Task: estimate the r²SCAN+U+rVV10 result for Rb3Fe2Cl9 [P-3m1, No. 164].
Answer: bulk modulus 25 GPa

Task: estimate the r2SCAN meta-GGA result for Ba2YPaO6 [C2/m, No. 12].
Answer: bulk modulus 125 GPa